First-principles data

orthorhombic NbCs3Te4 (space group Pnma); r2SCAN+rVV10; unit cell volume: 1465 Å³; number of atoms in the cell: 32; volume per atom: 45.79 Å³
orthorhombic Zr5MgBa4O15 (space group Cmmm); r2SCAN+rVV10; unit cell volume: 724.3 Å³; number of formula units Z: 2
Ca2CuAg (space group Amm2); GGA-PBEsol; unit cell volume: 195.1 Å³; number of formula units Z: 2; volume per atom: 24.39 Å³
rhombohedral ordered Hg0.5Zn0.5S0.5Se0.5 (space group R3m); GGA-PBEsol; unit cell volume (hexagonal axes, 48 atoms): 1140 Å³
alpha-quartz SiO2; Tersoff (force field); unit cell volume (9 atoms): 123.7 Å³; volume per atom: 13.74 Å³
ZrMoN2 (space group P63/mmc); r²SCAN; unit cell volume: 87.20 Å³; number of formula units Z: 2; volume per atom: 10.90 Å³
Cu2PbGeS2Se2 (space group C2); r²SCAN; unit cell volume (Z = 2): 362.5 Å³
α-As2Te3 (space group C2/m); GGA-PBEsol; unit cell volume (20 atoms): 552.2 Å³; volume per atom: 27.61 Å³
trigonal AlCuAg (space group P3m1); MACE-MPA-0 (machine-learned potential); unit cell volume (3 atoms): 45.65 Å³
trigonal Mg2SeCl2 (space group P-3m1); rev-vdW-DF2; unit cell volume: 108.9 Å³; number of formula units Z: 1; volume per atom: 21.77 Å³
CsK3Ag2As2 (space group Pm); r2SCAN+rVV10; unit cell volume: 246.6 Å³; number of atoms in the cell: 8
hexagonal V3Ta2Si (space group P63/mmc); GGA-PBE; unit cell volume: 177.1 Å³; number of formula units Z: 2; volume per atom: 14.76 Å³
trigonal SiGe3 (space group P3m1); LDA; unit cell volume: 171.4 Å³; number of formula units Z: 2
orthorhombic InCu2BSe4 (space group Fmm2); PET-OMat-S (machine-learned potential); unit cell volume (Z = 4): 669.8 Å³
orthorhombic GaCo6Cu5 (space group Cmmm); HSE (remark: doubtful: it relaxed to a cell whose proportions differ from the given one's by over 8%); unit cell volume: 293.3 Å³; number of formula units Z: 2
TiNbRe2 (space group Fm-3m); r²SCAN; unit cell volume: 249.8 Å³; number of atoms in the cell: 16